tetragonal MgGa₂SiAs₄ (I4̄2m, #121) / r2SCAN meta-GGA / mean on site force constant (Mg) 109 N/m / mean on site force constant (Ga) 139 N/m / mean on site force constant (Si) 211 N/m / mean on site force constant (As) 170 N/m
NiCoFeO4 (Imma) / r2SCAN+U / mean on site force constant (Ni) 259 N/m / mean on site force constant (Co) 442 N/m / mean on site force constant (Fe) 301 N/m / mean on site force constant (O) 232 N/m
triclinic CuSnF₆ (P1̄, #2) / r2SCAN meta-GGA / mean on site force constant (Cu) 222 N/m / mean on site force constant (Sn) 545 N/m / mean on site force constant (F) 136 N/m
Ti3Si2 (P4/mbm) / r2SCAN meta-GGA / mean on site force constant (Ti) 177 N/m / mean on site force constant (Si) 195 N/m
brannerite-type ZnV₂O₆ / r2SCAN meta-GGA / mean on site force constant (Zn) 118 N/m / mean on site force constant (V) 636 N/m / mean on site force constant (O) 252 N/m
monoclinic BaMg₃GeN₄ (Cm, #8) / r2SCAN meta-GGA / mean on site force constant (Ba) 104 N/m / mean on site force constant (Mg) 181 N/m / mean on site force constant (Ge) 344 N/m / mean on site force constant (N) 206 N/m
Sr6AlRu2O12 (C2/m) / r2SCAN meta-GGA / mean on site force constant (Sr) 114 N/m / mean on site force constant (Al) 240 N/m / mean on site force constant (Ru) 529 N/m / mean on site force constant (O) 162 N/m
rhombohedral BaSiO₃ (R3̄m, #166) / r2SCAN meta-GGA / mean on site force constant (Ba) 150 N/m / mean on site force constant (Si) 408 N/m / mean on site force constant (O) 233 N/m
orthorhombic BaSr₃O₄ (Cmmm, #65) / r2SCAN meta-GGA / mean on site force constant (Ba) 113 N/m / mean on site force constant (Sr) 109 N/m / mean on site force constant (O) 79 N/m
tetragonal BaPr₂ZnS₅ (I4/mcm, #140) / r2SCAN meta-GGA / mean on site force constant (Ba) 46 N/m / mean on site force constant (Pr) 118 N/m / mean on site force constant (Zn) 122 N/m / mean on site force constant (S) 101 N/m
tetragonal MgZnGeO₄ (P4₁22, #91) / r2SCAN meta-GGA / mean on site force constant (Mg) 206 N/m / mean on site force constant (Zn) 170 N/m / mean on site force constant (Ge) 440 N/m / mean on site force constant (O) 250 N/m
monoclinic YAsP₄ (P2₁/m, #11) / r2SCAN meta-GGA / mean on site force constant (Y) 119 N/m / mean on site force constant (As) 153 N/m / mean on site force constant (P) 202 N/m